1. MoO3 on HgI2: r2SCAN+rVV10 with HSE06 band edges (remark: unreliable, as it has next to no gap; this method failed a lab check: barrier for holes) hole barrier from the lower sheet into the upper 2.75 eV
2. vertical HfNI/SnSe heterostructure of monolayers: r2SCAN+rVV10 with HSE06 band edges (remark: this method failed a lab check: barrier for holes) hole barrier from the lower sheet into the upper 0.588 eV
3. vertical PbO/Cu<sub>2</sub>WS<sub>4</sub> heterostructure of monolayers: r2SCAN+rVV10 with HSE06 band edges (remark: this method failed a lab check: barrier for holes) hole barrier from the lower sheet into the upper -0.753 eV
4. PbBi2Te4 on antimonene: r2SCAN+rVV10 with HSE06 band edges (remark: unreliable, as it has next to no gap; this method failed a lab check: barrier for holes) hole barrier from the lower sheet into the upper 0.616 eV
5. vertical SbI<sub>3</sub>/ZrS<sub>2</sub> heterostructure of monolayers: r2SCAN+rVV10 with HSE06 band edges (remark: this method failed a lab check: barrier for holes) hole barrier from the lower sheet into the upper -0.513 eV
6. vertical CaI<sub>2</sub>/SbI<sub>3</sub> heterostructure of monolayers: r2SCAN+rVV10 with HSE06 band edges (remark: this method failed a lab check: barrier for holes) hole barrier from the lower sheet into the upper 0.638 eV
7. vertical MoSTe/Mo<sub>x</sub>W<sub>1−x</sub>S<sub>2</sub> (x = 0.25) heterostructure of monolayers: r2SCAN+rVV10 with HSE06 band edges (remark: this method failed a lab check: barrier for holes) hole barrier from the lower sheet into the upper -1.164 eV